DFT results

Calculations on CdZn3CrON4 (P1) with r2SCAN+rVV10 yield a net magnetic moment μ of 0.00 Bohr magnetons per atom. Calculations on Ti2RuRh (Fm-3m) with r2SCAN yield an average net Bader charge per Ti atom of 1.44 e, an average net Bader charge per Ru atom of -1.41 e and an average net Bader charge per Rh atom of -1.47 e. With HSE06+D3(BJ), we obtain for an In dopant on a Sn site (InSn) (site 1 of 4) in ordered SnS0.5Se1.5 (P3m1) (substituted fraction x = 1/12) (remark: doubtful) a calculated largest spacing between adjacent energy levels near the Fermi level of 1.174 eV. Calculations on Y2PdAuGa4 (Amm2) with r2SCAN yield a spectral reflectance R(λ) at 450 nm of 52 %, a spectral reflectance R(λ) at 550 nm of 54 %, a spectral reflectance R(λ) at 633 nm of 54 % and a spectral reflectance R(λ) at 650 nm of 54 %. With r2SCAN, we obtain for CaZn10Ga2 (Fmmm) an imaginary part of the interband dielectric function at 3 eV of 13 and an imaginary part of the interband dielectric function at 5 eV of 3.1. With r2SCAN+rVV10, we obtain for C10H6F3LiN6 (P-1) a hole effective mass along the a axis of 5.9 mₑ. Calculations on Nb3Mn5Co3Al (P3m1) with PET-OMat-S (machine-learned potential) yield a V/N of 12.8 A^3/atom. With r2SCAN, we obtain for AgCu2GeSe4 (I-42m) a real dielectric function ε1(633 nm) of 5.9 and an imaginary relative permittivity (2nk) at 633 nm of 4.7.